Computed values

formula	space group	theory	result
Bi2O2Se	I4/mmm	DFT-HSE06	unit-cell volume (Z = 2) 184.0 Å³
Ca2InBi4	I4/mmm	r2SCAN+rVV10	unit-cell volume (14 atoms) 442.1 Å³; volume per atom 31.58 Å³